MgTiAg4 [Cmmm]
functional: GAM
cell volume V: 222.9 Å³
number of atoms in the cell: 12